First-principles data

Crystal; Symmetry; Theory; Result
Y3MgO; Pm-3m, cubic; DFT (r2SCAN); "mean on site force constant (Y) 102 N/m; mean on site force constant (Mg) 68 N/m; mean on site force constant (O) 98 N/m"
B2 RuAl; Pm-3m; DFT (r2SCAN); "mean on site force constant (Ru) 211 N/m; mean on site force constant (Al) 152 N/m"
boron thiophosphate; I222, orthorhombic; r2SCAN+rVV10; "mean on site force constant (B) 246 N/m; mean on site force constant (P) 402 N/m; mean on site force constant (S) 194 N/m"
CuScOSe; P4/nmm, tetragonal; DFT (r2SCAN); "mean on site force constant (Cu) 53 N/m; mean on site force constant (Sc) 177 N/m; mean on site force constant (O) 203 N/m; mean on site force constant (Se) 100 N/m"
CaAg2V4O12; P4/nbm, tetragonal; DFT (r2SCAN); "mean on site force constant (Ag) 61 N/m; mean on site force constant (Ca) 100 N/m; mean on site force constant (V) 739 N/m; mean on site force constant (O) 241 N/m"
CaSc2O4; Pnma; DFT (r2SCAN); "mean on site force constant (Ca) 131 N/m; mean on site force constant (Sc) 262 N/m; mean on site force constant (O) 174 N/m"
CaZn2As2; P-3m1, trigonal; DFT (r2SCAN); "mean on site force constant (Ca) 68 N/m; mean on site force constant (Zn) 76 N/m; mean on site force constant (As) 128 N/m"
Li3RuO4; P2/c, monoclinic; DFT (r2SCAN); "mean on site force constant (Li) 52 N/m; mean on site force constant (Ru) 594 N/m; mean on site force constant (O) 200 N/m"
cesium hydroxide; Pnma, orthorhombic; DFT (r2SCAN); "mean on site force constant (Cs) 36 N/m; mean on site force constant (O) 279 N/m; mean on site force constant (H) 266 N/m"
Pb2(SeO4)F2; C2/c, monoclinic; DFT (r2SCAN); "mean on site force constant (Pb) 85 N/m; mean on site force constant (Se) 905 N/m; mean on site force constant (O) 240 N/m; mean on site force constant (F) 51 N/m"
CuAl2Cr3S8; R3m, rhombohedral; DFT (r2SCAN); "mean on site force constant (Cu) 75 N/m; mean on site force constant (Al) 163 N/m; mean on site force constant (Cr) 199 N/m; mean on site force constant (S) 163 N/m"
SnGe4O9; C2, monoclinic; DFT (r2SCAN); "mean on site force constant (Sn) 96 N/m; mean on site force constant (Ge) 528 N/m; mean on site force constant (O) 279 N/m"
Ca3Zn2P4; C2/m, monoclinic; DFT (r2SCAN); "mean on site force constant (Ca) 76 N/m; mean on site force constant (Zn) 91 N/m; mean on site force constant (P) 119 N/m"
Ca3MnN3; Cmcm, orthorhombic; DFT (r2SCAN); "mean on site force constant (Ca) 120 N/m; mean on site force constant (Mn) 442 N/m; mean on site force constant (N) 188 N/m"